Computed values

formula, symmetry, system, method, result
SrLaMnNbO6, "Pc, No. 7", -, Boltzmann equation in r2SCAN+U, "relative contribution of phonon coherences to the lattice thermal conductivity at room temperature (BTE, r2SCAN+U) 18.00 %; mean phonon Γ/ω at room temperature (r2SCAN+U BTE) 3.50 %"
Ca5Ga2Sb6, Pbam, -, HSE06 + SOC, thermoelectric power of the undoped crystal parallel to the c axis at room temperature -31 μV K⁻¹; thermoelectric power of the undoped crystal parallel to the c axis at 600 K -16 μV K⁻¹; thermoelectric power of the undoped crystal parallel to the c axis at 900 K -2 μV K⁻¹
Hf2N2S, "P-3m1, No. 164", "Al_Hf, at the chemical potential limit most favorable to the defect", r2SCAN with HSE06 band edges, defect formation energy E^f for a mid-gap Fermi level 1.77 eV
MgAl2S4 on HfNBr, -, -, r2SCAN+rVV10, interfacial binding energy (Eb) 13.02 meV Å⁻²; van der Waals gap 3.665 Å; dipole-induced potential step at the interface 0.002 eV